Zr₂CuS₄ in Fd3̄m, No. 227 by DFT-r2SCAN -> critical temperature Tc (Coulomb pseudopotential μ* = 0.10) 2.1 K, critical temperature Tc (Coulomb pseudopotential μ* = 0.16) 0.58 K
V₈Nb₃Ti in P3m1, No. 156 by DFT-r2SCAN -> critical temperature Tc (Coulomb pseudopotential μ* = 0.10) 6.2 K, critical temperature Tc (Coulomb pseudopotential μ* = 0.16) 2.9 K
Zr₈C₅N₃ in R3̄m, No. 166 by DFT-r2SCAN -> critical temperature Tc (Coulomb pseudopotential μ* = 0.10) 2.1 K, critical temperature Tc (Coulomb pseudopotential μ* = 0.16) 0.35 K
Sc3IrZn3Ge2 in P-62m by PBEsol + spin-orbit coupling -> critical temperature Tc (Coulomb pseudopotential μ* = 0.10) 0.58 K, critical temperature Tc (Coulomb pseudopotential μ* = 0.16) 0.00 K
Pd4S in P-421c by DFT-r2SCAN -> critical temperature Tc (Coulomb pseudopotential μ* = 0.10) 0.30 K, critical temperature Tc (Coulomb pseudopotential μ* = 0.16) 0.00 K
anti-Th3P4-type La₄Sb₃ by PBEsol + spin-orbit coupling -> critical temperature Tc (Coulomb pseudopotential μ* = 0.10) 1.9 K, critical temperature Tc (Coulomb pseudopotential μ* = 0.16) 0.72 K
Hf₅Ge₃ in P6₃/mcm, No. 193 by DFT-r2SCAN -> critical temperature Tc (Coulomb pseudopotential μ* = 0.10) 0.00 K, critical temperature Tc (Coulomb pseudopotential μ* = 0.16) 0.00 K
MoWTa₄ in P4/mmm, No. 123 by PBEsol + spin-orbit coupling -> critical temperature Tc (Coulomb pseudopotential μ* = 0.10) 2.4 K, critical temperature Tc (Coulomb pseudopotential μ* = 0.16) 0.85 K
L12 ZrIr3 in Pm-3m by DFT-r2SCAN -> critical temperature Tc (Coulomb pseudopotential μ* = 0.10) 0.17 K, critical temperature Tc (Coulomb pseudopotential μ* = 0.16) 0.00 K
ω-Zr in P6/mmm by DFT-r2SCAN -> critical temperature Tc (Coulomb pseudopotential μ* = 0.10) 3.0 K, critical temperature Tc (Coulomb pseudopotential μ* = 0.16) 1.1 K
In₂AgCuPd₂Zr₂ in P4̄m2, No. 115 by DFT-r2SCAN -> critical temperature Tc (Coulomb pseudopotential μ* = 0.10) 0.20 K, critical temperature Tc (Coulomb pseudopotential μ* = 0.16) 0.00 K
B2 AuMg by DFT-r2SCAN -> critical temperature Tc (Coulomb pseudopotential μ* = 0.10) 0.30 K, critical temperature Tc (Coulomb pseudopotential μ* = 0.16) 0.00 K
Al₅Ba₃ in P6₃/mmc, No. 194 by DFT-r2SCAN -> critical temperature Tc (Coulomb pseudopotential μ* = 0.10) 7.2 K, critical temperature Tc (Coulomb pseudopotential μ* = 0.16) 4.7 K
NiIn2 in Fm-3m by DFT-r2SCAN -> critical temperature Tc (Coulomb pseudopotential μ* = 0.10) 0.00 K, critical temperature Tc (Coulomb pseudopotential μ* = 0.16) 0.00 K